Calculated properties

At the DFT-PBEsol level, Fe2S3 (space group P21/m) shows a net moment of 0.22 μB/formula unit.
According to r2SCANh, Bi3CuGe5MoO18 (space group #1) has a net moment of 0.00 μB/formula unit.